DFT results

InGaAl₃As₅ [Imm2] by PBEsol → aggregate compressional wave velocity V_P 5.129 km s⁻¹, S-wave velocity of the polycrystalline material 2.875 km s⁻¹, Debye temperature from elastic constants 330.9 K
GaAl₂P₂Sb [Imm2] by r2SCAN → aggregate compressional wave velocity V_P 6.066 km s⁻¹, S-wave velocity of the polycrystalline material 3.493 km s⁻¹, Debye temperature from elastic constants 405.6 K
Nb₂AuB₂ [Cmmm] by PBEsol → aggregate compressional wave velocity V_P 6.119 km s⁻¹, S-wave velocity of the polycrystalline material 3.445 km s⁻¹, Debye temperature from elastic constants 492.3 K
Zr₂AuB₂ [Cmmm] by PBEsol → aggregate compressional wave velocity V_P 5.362 km s⁻¹, S-wave velocity of the polycrystalline material 2.811 km s⁻¹, Debye temperature from elastic constants 389.2 K
Ba2UNiO6 [Fm-3m] by CHGNet 0.3.0 (machine-learned potential) → aggregate compressional wave velocity V_P 4.765 km s⁻¹, S-wave velocity of the polycrystalline material 2.385 km s⁻¹, Debye temperature from elastic constants 323.8 K
MgScCu2 [Fm-3m] by SevenNet-l3i5 (machine-learned potential) → aggregate compressional wave velocity V_P 5.233 km s⁻¹, S-wave velocity of the polycrystalline material 2.489 km s⁻¹, Debye temperature from elastic constants 330.4 K
HfFe4Cu [F-43m] by PET-OMat-S (machine-learned potential) → aggregate compressional wave velocity V_P 4.901 km s⁻¹, S-wave velocity of the polycrystalline material 2.846 km s⁻¹, Debye temperature from elastic constants 401.3 K
Cu₃AsSe₄ [P-43m] by PET-OMat-S (machine-learned potential) → aggregate compressional wave velocity V_P 3.978 km s⁻¹, S-wave velocity of the polycrystalline material 1.748 km s⁻¹, Debye temperature from elastic constants 209.4 K [experiment: Cu3AsSe4 (I-42m): longitudinal speed of sound 3.5 km/s (298 K, ultrasound), transverse speed of sound 2.1 km/s (298 K, ultrasound); Cu3AsSe4 (sphalerite, F-43m): Debye temperature 169 K]
MgCd₂HgSSe₃ [Pm] by LDA → aggregate compressional wave velocity V_P 3.740 km s⁻¹, S-wave velocity of the polycrystalline material 1.561 km s⁻¹, Debye temperature from elastic constants 177.9 K
Ba5Sr3Ca2Zn2 [Imm2] by PBEsol → aggregate compressional wave velocity V_P 2.711 km s⁻¹, S-wave velocity of the polycrystalline material 1.595 km s⁻¹, Debye temperature from elastic constants 148.6 K
Ti2MoRu [Fm-3m] by PET-OMat-S (machine-learned potential) → aggregate compressional wave velocity V_P 5.729 km s⁻¹, S-wave velocity of the polycrystalline material 2.670 km s⁻¹, Debye temperature from elastic constants 361.4 K
Pt₇Al [Fm-3m] by MACE-MPA-0 (machine-learned potential) → aggregate compressional wave velocity V_P 4.288 km s⁻¹, S-wave velocity of the polycrystalline material 1.946 km s⁻¹, Debye temperature from elastic constants 262.8 K
V2MoFe [Fm-3m] by MACE-MPA-0 (machine-learned potential) → aggregate compressional wave velocity V_P 7.027 km s⁻¹, S-wave velocity of the polycrystalline material 3.354 km s⁻¹, Debye temperature from elastic constants 474.6 K
NiGe2 [Fm-3m] by PET-OMat-S (machine-learned potential) → aggregate compressional wave velocity V_P 4.408 km s⁻¹, S-wave velocity of the polycrystalline material 1.832 km s⁻¹, Debye temperature from elastic constants 246.8 K
Ta₅Fe [C2/m] by PBEsol → aggregate compressional wave velocity V_P 4.461 km s⁻¹, S-wave velocity of the polycrystalline material 2.203 km s⁻¹, Debye temperature from elastic constants 290.1 K
TiRuRhAl [F-43m] by PET-OMAD-S (machine-learned potential) → aggregate compressional wave velocity V_P 6.521 km s⁻¹, S-wave velocity of the polycrystalline material 3.708 km s⁻¹, Debye temperature from elastic constants 513.8 K